r²SCAN+rVV10 run on alpha-(UO2)2(C2O4)(OH)2·2H2O finished: second-order elastic constant C24 = -1.8 GPa, second-order elastic constant C25 = -5.9 GPa, second-order elastic constant C26 = -10.2 GPa, second-order elastic constant C34 = 3.0 GPa, second-order elastic constant C35 = -33.1 GPa, second-order elastic constant C36 = -11.2 GPa
r²SCAN+rVV10 run on rock-salt MgO (100) covered by rock-salt LaBi (100) finished: minimum distance across the interface d_min = 3.11 Å, interfacial dipole = 0.868 eV
r²SCAN+SOC run on SrZrSi3O9 (P-6c2) finished: spin-splitting energy ΔE (VB) = 4 meV, conduction-band spin splitting Δc = 0.00 meV
HSE run on LaPdIn4Ga2 (P4/mmm), neutral O interstitial, 32-atom cell, from the pure elements (remark: doubtful: it includes the strain energy of another functional's geometry) finished: E_f = -2.23 eV
r²SCAN run on IrTlPbH6 (P3m1) finished: in-plane (ab) electron effective mass = 0.79 mₑ, electron effective mass along c = 1.3 mₑ
r²SCAN run on Mn2CoGe (P4/mmm) finished: second-order elastic constant C11 = 238 GPa, second-order elastic constant C12 = 42.4 GPa, second-order elastic constant C13 = 118 GPa, second-order elastic constant C33 = 158 GPa, second-order elastic constant C44 = 115 GPa, second-order elastic constant C66 = 44.2 GPa
r²SCAN run on orthorhombic dimolybdenum carbide, (010) slab, Mo2C-terminated, with Mo2C beneath finished: isotropic part of the surface stress tensor (positive for tension) = 1.3 N/m
r²SCAN run on TiRuPt (Amm2) finished: interband part of Im ε(ω) at a photon energy of 3 eV = 29, interband part of Im ε(ω) at a photon energy of 5 eV = 9.1